DFT results

Q: What does r2SCAN+SOC give for Zr₃C₂N (P3̄m1)?
A: The conventional cell volume is 76.55 Å³ and the number of atoms in the cell is 6.

Task: estimate the r2SCAN+D3(BJ) result for VIr₂ (C2/m).
Answer: conventional cell volume 163.8 Å³, number of formula units Z 4 and volume per atom 13.65 Å³